{"formula": "monoclinic Ca2N2F", "sg": "C2/c", "case": "at T = 300 K", "xc": "DFT-r2SCAN", "remark": "metallic, and in good metals electrons carry most of the heat; the lattice part leaves out scattering by electrons, so may be too high", "lattice thermal conductivity along the a axis within a single 100 nm grain [W/m·K]": 4.6, "lattice thermal conductivity κL of an individual 100 nm crystallite along the b axis [W/m·K]": 5.3, "intragranular κ_lat along the c axis (grain size 100 nm) [W/m·K]": 7.1}
{"formula": "trigonal silver platinum selenide AgPt2Se3", "sg": "P-3m1", "xc": "DFT-HSE06", "ΔHf [eV per atom]": -0.4}
{"formula": "AgNbO(SeO3)2", "sg": "Cmcm", "case": "holes", "xc": "r2SCAN+SOC", "remark": "The holes are so heavy that they may hop rather than move in bands, which the calculation assumes", "thermoelectric power (TEP) at 300 K with doping of 1e+18 per cubic centimetre [uV/K]": 718, "thermoelectric power (TEP) at 300 K with doping of 1e+19 per cubic centimetre [uV/K]": 520, "thermoelectric power (TEP) at 300 K with doping of 1e+20 per cubic centimetre [uV/K]": 322, "thermoelectric power (TEP) at 300 K with doping of 1e+21 per cubic centimetre [uV/K]": 129}
{"formula": "hexagonal SrAuBi intermetallic", "sg": "P-6m2", "case": "(11-20) surface, film thickness 7.2 Å", "xc": "HLE17", "D(E) averaged from about 0.2 eV below to about 0.2 eV above EF [states/eV per atom]": 0.217}
{"formula": "Sr3(BO3)As", "sg": "P63/mmc", "case": "at 300 K", "xc": "DFT-r2SCAN", "lattice thermal conductivity along the a axis [W/m·K]": 3.0, "lattice thermal conductivity along the b axis [W/m·K]": 3.0, "phonon thermal conductivity parallel to c [W/m·K]": 2.6}
{"formula": "orthorhombic ThGeTe", "sg": "Imm2", "xc": "DFT-r2SCAN", "rigidity modulus [GPa]": 46, "elastic modulus (E) [GPa]": 116}
{"formula": "tetragonal rubidium mercury tin telluride Rb2HgSnTe4", "sg": "I-42m", "xc": "r2SCAN+rVV10", "shortest Sn–Te distance [Å]": 2.78, "shortest Hg–Te distance [Å]": 2.89, "shortest Rb–Te distance [Å]": 3.70}
{"formula": "orthorhombic thallium beryllium fluoride Tl2BeF4", "sg": "Pnma", "case": "mobile electrons", "xc": "r2SCAN+SOC", "(S²σ/τ)_max at T = 300 K [×10¹⁰ W/(m K² s)]": 7.8, "(S²σ/τ)_max at T = 600 K [×10¹⁰ W/(m K² s)]": 22, "(S²σ/τ)_max at T = 900 K [×10¹⁰ W/(m K² s)]": 33}
{"formula": "KAg2AsO4", "sg": "I-42m", "xc": "DFT-r2SCAN", "NLO coefficient d_powder [pm/V]": 5.62, "maximum SHG coefficient d for parallel pump and harmonic polarizations [pm/V]": 7.68, "Miller's delta [pm/V]": 0.268}
{"formula": "monoclinic C6H5ClN4", "sg": "P21/c", "xc": "r2SCAN+rVV10", "E_hull [meV/atom]": 314, "E_coh [eV per atom]": 4.89, "density [g/cc]": 1.69}
{"formula": "orthorhombic beryllium mercury zinc sulfide BeHgZnS3", "sg": "Imm2", "case": "(100)-plane biaxial strain: +0.75%", "xc": "DFT-PBEsol", "remark": "doubtful", "one-third of the trace of the high-frequency dielectric tensor": 7.090, "polarization-averaged long-wavelength refractive index": 2.663}
{"formula": "monoclinic zinc molybdenum oxide Zn2MoO5", "sg": "C2", "xc": "DFT-r2SCAN", "density [g/cc]": 5.24, "signed distance to the hull of all other phases (positive above) [meV/atom]": 135, "E_coh [eV per atom]": 4.61}
{"formula": "RbCuGaF6", "sg": "P312", "xc": "rev-vdW-DF2", "remark": "doubtful: the average over energy may be far from the value at the Fermi level itself, and can even change the other way", "D(E) averaged from about 0.2 eV below to about 0.2 eV above EF [states/eV per atom]": 0.583}
{"formula": "LiSrNpO5", "sg": "C2/c", "xc": "DFT-r2SCAN", "EFG Vzz (Li) [×10²¹ V/m²]": 0.069, "EFG asymmetry parameter η at the Li site": 0.61, "unsigned quadrupole coupling constant (QCC) of Li [MHz]": 0.067, "highest pure quadrupole resonance frequency of lithium [MHz]": 0.035, "EFG Vzz (Sr) [×10²¹ V/m²]": 12.8, "EFG asymmetry parameter η at the Sr site": 0.37}
{"formula": "tetragonal Sc2PSb", "sg": "P4/mmm", "xc": "MACE-MPA-0 (machine-learned potential)", "mean atomic volume [Å³/atom]": 22}
{"formula": "monoclinic sodium chromium fluoride Na2CrF4", "sg": "P21/c", "xc": "r2SCAN+U", "Pugh's ductility index (B/G)": 2.15, "longitudinal sound velocity [km s⁻¹]": 5.02, "transverse acoustic velocity [km s⁻¹]": 2.69, "average sound velocity [km s⁻¹]": 3.00, "T_Debye [K]": 384, "minimum phonon thermal conductivity [W/m·K]": 1.1}
{"formula": "tetragonal Ba4Mg3Ag intermetallic", "sg": "P4/mmm", "xc": "DFT-r2SCAN", "stiffness matrix element C11 [GPa]": 28.0, "stiffness matrix element C12 [GPa]": 12.4, "stiffness matrix element C13 [GPa]": 14.2, "stiffness matrix element C33 [GPa]": 26.5, "stiffness matrix element C44 [GPa]": 13.6, "stiffness matrix element C66 [GPa]": 15.9}
{"formula": "monoclinic C6H6Cl2FeN2S2", "sg": "C2/c", "xc": "r2SCAN+rVV10", "stiffness matrix element C46 [GPa]": -1.4}
{"formula": "orthorhombic Mg14ZrAl intermetallic", "sg": "Amm2", "xc": "DFT-r2SCAN", "stiffness matrix element C11 [GPa]": 90.5, "stiffness matrix element C12 [GPa]": 19.6, "stiffness matrix element C13 [GPa]": 25.7, "stiffness matrix element C22 [GPa]": 88.4, "stiffness matrix element C23 [GPa]": 31.9, "stiffness matrix element C33 [GPa]": 79.4}
{"formula": "tetragonal gold zirconium germanide Au2ZrGe", "sg": "P4/mmm", "xc": "DFT-r2SCAN", "energy width ΔE of the hyperbolic window [eV]": 0.00, "avg. Im ε_inter for λ from 800 to 2500 nm": 41}
{"formula": "tetragonal MgNiPt4Ga2 intermetallic", "sg": "P4/mmm", "xc": "DFT-r2SCAN", "rigidity modulus [GPa]": 72.8, "elastic modulus (E) [GPa]": 194, "Poisson ratio": 0.33, "density [g/cc]": 14.6, "modulus of hydrostatic compression [GPa]": 196, "elastic anisotropy (universal index)": 0.61}
{"formula": "orthorhombic C8H4CuN2O4", "sg": "Pnma", "xc": "r2SCAN+rVV10", "linear pressure coefficient of Eg [meV/GPa]": 28.0, "computed volume deformation potential of the band gap aV [eV]": -0.87, "computed volume deformation potential of the minimum direct band gap [eV]": -1.14, "relative change in magnetic moment per unit volumetric strain, (dM/M)/(dV/V)": 0.07, "modulus of hydrostatic compression [GPa]": 30.9}
{"formula": "MgGeTe2", "sg": "R-3m", "case": "N on Te's site", "xc": "r2SCAN+rVV10 with HSE06 band edges", "E(0/-1) - E_VBM [eV]": 0.00, "E_CBM - E(0/-1) [eV]": 0.63}
{"formula": "orthorhombic TiAl2 intermetallic", "sg": "Cmmm", "xc": "HSE12s", "D(E) averaged from about 0.2 eV below to about 0.2 eV above EF [states/eV per atom]": 0.300}
{"formula": "tetragonal vanadium palladium antimonide V2Pd9Sb", "sg": "P4/mmm", "xc": "DFT-r2SCAN", "size of the spin moment per vanadium atom with spin-orbit interaction included [Bohr magnetons]": 1.85}
{"formula": "tetragonal ScPaGe2O8", "sg": "I-4m2", "xc": "DFT-r2SCAN", "mean atomic volume [Å³/atom]": 12}
{"formula": "trigonal AgScSe2(10-14) covered by tetragonal Hf5Te4(110)", "xc": "r2SCAN+rVV10", "remark": "this method failed a lab check: work of separation", "ideal work of separation (W_sep) [J/m²]": 0.91}
{"formula": "orthorhombic lanthanum ruthenium germanide La2RuGe", "sg": "Amm2", "xc": "DFT-PBEsol", "frequency of the lowest Γ-point optical mode (negative values denote imaginary frequencies) [cm-1]": 66.17, "total EPC strength λ": 0.775, "electron mean free path λ (300 K) [nm]": 2.236}
{"formula": "Pb3Se2Te", "sg": "P-3m1", "case": "neutral Pb vacancy (next to 6 Se), 24-atom cell", "xc": "DFT (LDA)", "computed maximum gap around the Fermi energy [eV]": 0.397, "computed energy gap between occupied and unoccupied states [eV]": 0.000}
{"formula": "m-ZrO2", "case": "[100], [010] shear strain component = +2.25%", "xc": "DFT-PBEsol", "average electron effective mass [m_0]": 1.42}
{"formula": "monoclinic W2Sn2S7Se", "sg": "Cm", "xc": "DFT-r2SCAN", "unit-cell parameter a [Å]": 12.92, "unit cell dimension b [Å]": 6.877, "c-axis length [Å]": 7.581}
{"formula": "BaCuF5", "sg": "C2/m", "xc": "DFT-r2SCAN", "average electron effective mass [m_0]": 2.90}